FeIr₅ [Cmmm]; r2SCAN meta-GGA; single-crystal elastic constant C44: 231 GPa; single-crystal elastic constant C55: 230 GPa; single-crystal elastic constant C66: 232 GPa
SiO2 [C222]; r2SCAN meta-GGA; single-crystal elastic constant C44: 10.2 GPa; single-crystal elastic constant C55: 44.3 GPa; single-crystal elastic constant C66: 17.6 GPa
Nb₃Co₅B₂ [P4/mbm]; r2SCAN meta-GGA; single-crystal elastic constant C11: 341 GPa; single-crystal elastic constant C12: 193 GPa; single-crystal elastic constant C13: 197 GPa; single-crystal elastic constant C33: 315 GPa; single-crystal elastic constant C44: 155 GPa; single-crystal elastic constant C66: 101 GPa
RhPdSn₂ [Pmc2₁]; r2SCAN meta-GGA; single-crystal elastic constant C44: 71.0 GPa; single-crystal elastic constant C55: 90.4 GPa; single-crystal elastic constant C66: 47.7 GPa